DFT results

crystal  space group  method  result
Nb5Ga3  I4/mcm  r2SCAN  cell volume 537.9 Å³; number of formula units Z 4
TaN (tantalum nitride)  I4₁md  PET-OMat-S (machine-learned potential)  cell volume (8 atoms) 87.66 Å³; volume per atom 10.96 Å³
Mg₄CdS₅  I4/mmm  HSEsol  cell volume 356.2 Å³; number of formula units Z 2; volume per atom 17.81 Å³
wurtzite GaSb  P63mc  r2SCAN  cell volume (Z = 2) 115.4 Å³
RbFeCrF₆  I-4m2  r2SCAN+U  cell volume (18 atoms) 259.4 Å³
ScNi₂Si₃  I4/mmm  PET-MAD-S 1.6 (machine-learned potential)  cell volume (Z = 4) 336.5 Å³; volume per atom 14.02 Å³
Pb₃GeSe₄  I4/mmm  rev-vdW-DF2  cell volume 443.9 Å³; number of atoms in the cell 16
D022 NbNi₃  -  LAK  cell volume 102.2 Å³; number of formula units Z 2
HfZrS₂Se₂  Cm  PET-MAD-S 1.6+D3(BJ) (machine-learned potential)  cell volume 286.7 Å³; number of formula units Z 2
KAcPb2Se4  I4/mmm  PET-MAD-S 1.6 (machine-learned potential)  cell volume (16 atoms) 500.0 Å³
SrAu₆Ge₂  P4/mmm  r2SCAN  cell volume 178.2 Å³; number of formula units Z 1
Ta₂VMo  P4/mmm  r2SCAN  cell volume 65.76 Å³; number of atoms in the cell 4; volume per atom 16.44 Å³
delta-H₃AlO₃  -  PBE  cell volume (Z = 4) 192.4 Å³
BaNi₂Ge₂  Pnma  r2SCAN  cell volume 411.4 Å³; number of atoms in the cell 20
GaAl₃N₄  Cm  MACE-MPA-0 (machine-learned potential)  cell volume 175.0 Å³; number of formula units Z 2
Hf₂GeN₄  Fd-3m  PBEsol  cell volume 675.4 Å³; number of atoms in the cell 56; volume per atom 12.06 Å³
CaAu2Ge  Cmcm  r2SCAN  cell volume (16 atoms) 322.6 Å³; volume per atom 20.16 Å³
YAsO4  Cmcm  r2SCAN  cell volume (24 atoms) 346.8 Å³
Mg₃Cu₄Ga₄  Immm  r2SCAN  cell volume (Z = 2) 352.4 Å³
K2ClF  P4/mmm  PBEsol  cell volume (4 atoms) 101.7 Å³; volume per atom 25.42 Å³
IrTeBr  F-43m  PBE  cell volume 1387 Å³; number of atoms in the cell 48; volume per atom 28.90 Å³
ZrTiS₃Se  P3m1  rev-vdW-DF2  cell volume 127.2 Å³; number of formula units Z 1
LaPd₂Sb  R-3m  BEEF-vdW  cell volume (hexagonal axes) 274.7 Å³; number of atoms in the cell 12; volume per atom 22.89 Å³
Sc₂CuAgO₄  C2/m  SevenNet-0 (machine-learned potential)  cell volume (Z = 4) 436.6 Å³
NbCu3  P4/nmm  PET-OMat-S (machine-learned potential)  cell volume 108.3 Å³; number of formula units Z 2; volume per atom 13.54 Å³
Ba2IrH5  P4/nmm  r2SCAN  cell volume (Z = 2) 261.9 Å³; volume per atom 16.37 Å³
HfTaSi  P4/nmm  AM05  cell volume (Z = 2) 104.1 Å³; volume per atom 17.35 Å³
CrMnAl₂₄  C2/m  PBE  cell volume (Z = 2) 840.8 Å³
HfMoN₂  Imm2  PBE  cell volume (Z = 4) 176.5 Å³
InScO₃  R3c  r2SCAN  cell volume (hexagonal axes, 30 atoms) 366.8 Å³
LiDy₆VO₁₂  Cm  r2SCAN  cell volume 532.4 Å³; number of formula units Z 2; volume per atom 13.31 Å³
laurite (ruthenium disulfide)  -  r2SCAN+rVV10  cell volume (Z = 4) 177.2 Å³